Simulation summary

Cr2AlB2 MAB phase | r²SCAN | cell volume V (10 atoms): 93.90 Å³ | volume per atom: 9.390 Å³
ordered InP0.25Sb0.75 in P3m1 | r2SCAN+SOC | cell volume V: 261.8 Å³ | number of atoms in the cell: 8 | volume per atom: 32.73 Å³
Li2MgPt4Zn in P-6m2 | r²SCAN | cell volume V (8 atoms): 116.2 Å³ | volume per atom: 14.53 Å³
Be3ZnSe4 in Amm2 | PBEsol | cell volume V (Z = 2): 291.5 Å³
Mo2CoRh3Cu2 in C222 | SevenNet-l3i5 (machine-learned potential) | cell volume V (16 atoms): 215.9 Å³ | volume per atom: 13.49 Å³
NiAgCu5 in R3m | EAM (force field) | cell volume V (hexagonal axes, 21 atoms): 266.8 Å³ | volume per atom: 12.70 Å³
CsCl-type MgRh | r²SCAN | cell volume V (Z = 1): 29.52 Å³ | volume per atom: 14.76 Å³
trigonal lithium hexafluorozirconate | SevenNet-0+D3(BJ) (machine-learned potential) | cell volume V (9 atoms): 101.9 Å³
MnIrB4 in Pmm2 | PET-OMat-S (machine-learned potential) | cell volume V (6 atoms): 51.51 Å³
TiPdSi2 in P2_1/m | PET-OMAD-S (machine-learned potential) | cell volume V (Z = 2): 117.0 Å³ | volume per atom: 14.63 Å³
NaCl-type gallium(II) telluride | LDA | cell volume V: 190.3 Å³ | number of formula units Z: 4
FeSi-type TcSi | r²SCAN | cell volume V: 106.8 Å³ | number of formula units Z: 4
MnAg5Al in P4/mmm | r²SCAN | cell volume V (Z = 1): 125.2 Å³
Ba3Zn4Al2 in C2/m | r²SCAN | cell volume V (18 atoms): 504.9 Å³
KAgTeS3 in P2_1/c | r2SCAN+rVV10 | cell volume V (24 atoms): 622.3 Å³ | volume per atom: 25.93 Å³
K2Co(NO2)2Cl2 in P-1 | r2SCAN+U | cell volume V (Z = 1): 204.8 Å³ | volume per atom: 18.62 Å³